DFT results

We ran r2SCAN+rVV10 on K2DyBiSe4 (P2/m) (remark: 4f levels left out) and found that its hull distance is 1 meV atom⁻¹, its crystallographic density Dx is 5.44 g/cm3 and its heat of formation with spin-orbit effects included is -1.456 eV per atom. When Ba2CaCuNi2F14 (Cc) is calculated with r2SCAN+U, the hull distance is 5 meV atom⁻¹ and the crystallographic density Dx is 4.83 g/cm3.